Simulation summary

1. orthorhombic Mg$_{2}$Pt$_{2}$Ga in Immm: PBE cell volume V (Z = 2) 177.8 Å³